{"compound": "InCuHfS₃", "space_group": "P2₁/m", "method": "GGA-PBEsol", "remark": "doubtful", "CBM effective mass [m_0]": 0.64}
{"compound": "Li2ZrO3", "space_group": "C2/c", "method": "r²SCAN", "self-trapped electron level depth [eV]": 2.12, "electron self-trapping energy [eV]": 0.72, "energy level below the CBM of an electron self-trapped on Zr [eV]": 2.12}
{"compound": "ordered InTe₀.₅Se₀.₅", "space_group": "R3m", "method": "rev-vdW-DF2", "lowest q = 0 optical phonon frequency ν_opt (minus sign if imaginary) [1/cm]": 34.59}
{"compound": "SrHfO3", "space_group": "R-3c", "method": "DD-RSH-CAM", "theoretical band-gap energy [eV]": 7.1, "experiment": "SrHfO3 (cubic perovskite, Pm-3m): band gap 6.1 eV"}
{"compound": "filled skutterudite TbRu₄P₁₂", "method": "r²SCAN", "real relative permittivity (n² − k²) at 633 nm": 21, "imaginary part of the dielectric constant at a wavelength of 633 nm": 12}
{"compound": "Er₂O₂(CN₂)", "space_group": "P3̄m1", "method": "r2SCAN shifted to the HSE06 gap", "long-wavelength refractive index": 1.95, "ε_inf": 3.79, "n(589 nm)": 1.98, "zero-frequency electronic birefringence Δn(0)": 0.332, "optical birefringence at 589 nm": 0.362, "Abbe value": 39}
{"compound": "K₄SnAs₂F₁₄", "space_group": "P1̄", "method": "r²SCAN", "CBM effective mass [m_0]": 2.40}
{"compound": "ZrRhGa₂", "space_group": "Cmcm", "method": "r²SCAN", "real relative permittivity (n² − k²) at 633 nm": 0.57, "imaginary part of the dielectric constant at a wavelength of 633 nm": 17}
{"compound": "copper cobalt tin selenide", "space_group": "I4̄2m", "method": "r2SCAN shifted to the HSE06 gap", "long-wavelength refractive index": 3.38, "ε_inf": 11.4, "n(589 nm)": 3.13, "zero-frequency electronic birefringence Δn(0)": 0.153, "optical birefringence at 589 nm": 0.235, "direct absorption onset at α = 1 μm⁻¹ [eV]": 1.09}
{"compound": "HfPd6Te", "space_group": "P4/mmm", "method": "r²SCAN", "unscreened Drude plasma frequency ħω_p [eV]": 3.70, "lowest unscreened intraband plasma energy over electric-field directions [eV]": 3.16, "lowest plasmon energy [eV]": 12.05, "αs (opaque sample) [%]": 46, "visible light transmittance of a 10 nm film [%]": 20, "width of the photon-energy range with hyperbolic dispersion [eV]": 0.00}
{"compound": "karrooite (MgTi2O5)", "space_group": "Cmcm", "system": "-1.6% biaxial strain in the (010) plane", "method": "GGA-PBEsol", "directionally averaged hole effective mass (harmonic mean) [m_0]": 0.995, "E_strained − E_unstrained [meV atom⁻¹]": 5.633, "half-trace of the in-plane stress tensor (compression negative) [GPa]": -4.783}
{"compound": "Zr2AuGa3", "space_group": "R-3m", "method": "SOGGA11", "volume [Å³ per atom]": 18}
{"compound": "W2Mo2Ir3Pt", "space_group": "Pmm2", "method": "r²SCAN", "DOS within ~0.4 eV of EF [states/eV per atom]": 0.546}
{"compound": "C₁₀H₁₀Br₆CuN₂", "space_group": "P1̄", "method": "r2SCAN+rVV10", "volume [Å³ per atom]": 15}
{"compound": "YbFeNiGe₂", "space_group": "I4̄m2", "method": "r²SCAN", "E_form [eV per atom]": -0.5}
{"compound": "C₁₀H₂CuF₁₂O₄", "space_group": "P1̄", "system": "pressurized to 1 GPa", "method": "rVV10", "lowest q = 0 optical phonon frequency ν_opt (minus sign if imaginary) [1/cm]": 35.30}